At the DFT (r2SCAN) level, MoTa$_{2}$V$_{3}$C$_{6}$ in P4mm shows a N(E) within ~0.4 eV of E$_{F}$ of 0.470 states/eV per atom.

At the r2SCAN+rVV10 level, NpK$_{3}$Cl$_{6}$ in P2$_{1}$/c shows a ΔE$_{f}$ of -2.4 eV atom⁻¹.

According to r2SCAN+rVV10, CdBiSe$_{2}$Br in Pnma has an incompressibility of 41 GPa.

At the r2SCAN+rVV10 level, La2BeSb4 in P-4m2 shows a mean imaginary dielectric constant ε₂ due to interband transitions at wavelengths of 800 to 2500 nm of 16.

At the r2SCAN+rVV10 level, PdSeO3 in P21/m (at 600 K) shows a κ-weighted median phonon group velocity for transport along the least conductive direction of 1.2 km/s and a median τ of heat-carrying phonons along the direction of lowest κ of 8.5 ps.

According to DFT (r2SCAN), NbCu$_{3}$Te$_{2}$S$_{2}$ in Cmm2 has an elastic shear modulus of 25.9 GPa, a Young's modulus E of 63.9 GPa, a Poisson's ratio σ of 0.23, a mass per unit volume of 5.33 g cm⁻³, an inverse volume compressibility of 39.2 GPa and a universal anisotropy index A^U of 0.29.

At the r2SCAN with HSE06 band edges level, substitutional Ti on the Nb site in NbInO$_{4}$ in C2/m (remark: further charges may be stable) shows a luminescence band width at 300 K for capture of an electron by the defect with charge 0 of 0.72 eV.

At the r2SCAN with HSE06 band edges level, an interstitial H atom in GaHg$_{2}$AgS$_{4}$ in I$\bar{4}$2m (under the most favorable growth conditions for the defect) shows a defect formation energy at mid-gap of 0.64 eV.

According to DFT (PBEsol), Ca6PtAg in Amm2 (+1.5% uniaxial strain along [010]) has a computed electronic band gap of 0.0 eV.

At the r2SCAN and r2SCAN+rVV10 level, Ag2Al2TeSe3 in C2 (remark: signs depend on the cell's orientation) shows an electronic contribution to the electro-optic coefficient r32 of 1.54 pm/V, an electronic contribution to the electro-optic coefficient r43 of 1.55 pm/V, an electronic contribution to the electro-optic coefficient r52 of 1.12 pm/V, an electronic contribution to the electro-optic coefficient r63 of 1.15 pm/V, an electronic contribution to the electro-optic coefficient r12 of -0.66 pm/V and an electronic contribution to the electro-optic coefficient r41 of 1.06 pm/V.

At the r2SCAN+rVV10 level, Fddd RuGa2(010) on P63mc CdSe(10-10) shows an interfacial work of separation of 1.37 J/m², a shortest interatomic distance across the interface of 2.58 Å and an interface dipole potential of -0.0208 eV.

At the PET-OMat-S (machine-learned potential) level, SnCdPb$_{3}$S$_{5}$ in R3m shows a frequency of the lowest Γ-point optical mode (negative values denote imaginary frequencies) of 31.04 cm⁻¹.